orthorhombic chromium monoboride (CrB), +3.6% shear deformation between [100] and [010]
functional: PBEsol+DMFT
γ: 4.088 mJ/(mol K²)

Ti₂WB₆ in R-3m
functional: PBEsol+DMFT
γ: 6.264 mJ/(mol K²)

NbNi₂Al₃ in P4/mmm
functional: PBEsol+DMFT
γ: 5.640 mJ/(mol K²)

ScAsRu2O6 in C2/m
functional: PBEsol+DMFT
γ: 24.13 mJ/(mol K²)

YNiSi in P-6m2, lattice parameters set to YAuSi values
functional: PBEsol+DMFT
γ: 6.255 mJ/(mol K²)

Ti₂Sb₂TeSe in Imm2, under an applied pressure of 1 GPa
functional: PBEsol+DMFT
γ: 2.376 mJ/(mol K²)

Co₂NiAl₃ in Cmmm
functional: PBEsol+DMFT
γ: 14.868 mJ/(mol K²)

HfTiSe2Te2 in P2/m, +1% uniaxial strain along [010]
functional: PBEsol+DMFT
γ: 3.696 mJ/(mol K²)

manganese aluminum boride MAB phase (Mn2AlB2), under biaxial strain of +1% in the (001) plane
functional: PBEsol+DMFT
γ: 19.250 mJ/(mol K²)

MnP-type palladium monogermanide (PdGe) in Pnma
functional: PBEsol+DMFT
γ: 1.070 mJ/(mol K²)

Rh₄Al in I4/m
functional: PBEsol+DMFT
γ: 17.395 mJ/(mol K²)

Pt₂Co₃Rh in Pmm2
functional: PBEsol+DMFT
γ: 97.98 mJ/(mol K²)

Ba₂CaNb₃O₉ in P-3m1
functional: PBEsol+DMFT
γ: 11.71 mJ/(mol K²)

iridium monoboride (IrB), (100) surface slab, t ≈ 8 Å, outermost Ir atoms replaced with Co
functional: PBEsol+DMFT
γ: 4.746 mJ/(mol K²)

Co₂Pt₅Ni₃ in C2/m
functional: PBEsol+DMFT
γ: 112.0 mJ/(mol K²)

TaZnRhAl in F-43m
functional: PBEsol+DMFT
γ: 5.972 mJ/(mol K²)

ScNiCu in Cmcm
functional: PBEsol+DMFT
γ: 5.958 mJ/(mol K²)

RhPtGe in F-43m
functional: PBEsol+DMFT
γ: 2.637 mJ/(mol K²)

MoWPt₄ in C2/m, under biaxial strain of -1.6% in the (100) plane
functional: PBEsol+DMFT
γ: 8.898 mJ/(mol K²)

TiMnS₈ in P422
functional: PBEsol+DMFT
γ: 9.58 mJ/(mol K²)

Co₄Ga in I4/m
functional: PBEsol+DMFT
γ: 48.885 mJ/(mol K²)

lanthanum titanium trioxide (LaTiO₃) in Imma, lattice parameters set to LaGaO₃ values
functional: PBEsol+DMFT
γ: 8.195 mJ/(mol K²)

YIrCoSi₂ in I-4m2
functional: PBEsol+DMFT
γ: 6.800 mJ/(mol K²)

RuCo₂NiGe₂ in P3m1, lattice parameters set to RuCo₂NiSi₂ values
functional: PBEsol+DMFT
γ: 24.672 mJ/(mol K²)